Computed values

CsMg2Cd2As3 [#47] by rSCAN → m_e* 0.13 m_0
FeWO4Cl [#129] by r²SCAN+U+rVV10 → m_e* 9.60 m_0
CsK2CoH6 [#148] by r2SCAN → m_e* 0.69 m_0
Cs2BaCl4 [#55] by r²SCAN+rVV10 → m_e* 0.55 m_0
YCoH6 [#166] by PBEsol → m_e* 0.68 m_0
Hf2SnGeO8 [I-4m2] by vdW-DF2 → m_e* 0.44 m_0
RbBeCrS3 [Cmcm] by r2SCAN → m_e* 0.99 m_0
ZrGeSiN4 [Imma], +1% biaxial strain in the (001) plane, other dimensions held by PBEsol → m_e* 0.36 m_0
K2CeInBr8 [#10] by r²SCAN+U → m_e* 1.70 m_0
CdClI [#11] by TASK → m_e* 0.85 m_0
CdTe [#181] by r²SCAN+rVV10 → m_e* 0.08 m_0 [expt.: CdTe (zincblende, F-43m): electron mass 0.11 m_e (300 K)]
Ca5Po4Se [#71] by r²SCAN+rVV10 → m_e* 0.41 m_0